Computed values

We ran r2SCAN+rVV10 on SbTe2Se6 (C2/m) and found that its Sb 5s PDOS at EF (states/eV/Sb atom) is 0.40, its Sb 5p PDOS at EF (states/eV/Sb atom) is 0.028, its Te 5s PDOS at EF (states/eV/Te atom) is 0.033, its Te 5p PDOS at EF (states/eV/Te atom) is 0.030 and its Se 4p PDOS at EF (states/eV/Se atom) is 0.33.
When AuPtBaSb2 (P21/m) is calculated with r2SCAN+rVV10, the Ba 5d PDOS at EF (states/eV/Ba atom) is 0.22, the Pt 5d PDOS at EF (states/eV/Pt atom) is 0.24, the Au 5d PDOS at EF (states/eV/Au atom) is 0.095, the Sb 5s PDOS at EF (states/eV/Sb atom) is 0.033 and the Sb 5p PDOS at EF (states/eV/Sb atom) is 0.37.
We ran DFT (r2SCAN) on Mn4VZr (R3m) and found that its Zr 4d PDOS at EF (states/eV/Zr atom) is 0.80, its V 3d PDOS at EF (states/eV/V atom) is 0.80 and its Mn 3d PDOS at EF (states/eV/Mn atom) is 0.53.
We ran DFT (r2SCAN) on IrCo6Fe5 (Cmmm) and found that its Fe 3d PDOS at EF (states/eV/Fe atom) is 0.45, its Co 3d PDOS at EF (states/eV/Co atom) is 0.37 and its Ir 5d PDOS at EF (states/eV/Ir atom) is 0.96.